Simulation summary

1. titanium yttrium nitride TiY3N4 in Pm: HSE06 cell volume (8 atoms) 124.8 Å³
2. barium yttrium cobalt oxide Ba5Y8Co4O21 in I4/m: r2SCAN+U unit cell volume (Z = 2) 1080 Å³
3. HgZnSi2P4 in I-4: HSE06 volume of the unit cell (16 atoms) 321.0 Å³
4. Ga5P4Sb in R3m: HISS+SOC conventional cell volume (hexagonal axes, 30 atoms) 645.6 Å³
5. zirconium platinum nickel silicide Zr2PtNiSi2 in P21/m: PBEsol unit cell volume (12 atoms) 184.1 Å³
6. cesium thallium oxide CsTlO2 in R-3m: r2SCAN cell volume V (hexagonal axes) 220.9 Å³, number of formula units Z 3
7. LiZnPS4 in I-4: r2SCAN conventional cell volume 298.9 Å³, number of atoms in the cell 14
8. lithium yttrium molybdenum oxide LiYMo2O8 in P-1: r2SCAN volume of the unit cell 311.0 Å³, number of atoms in the cell 24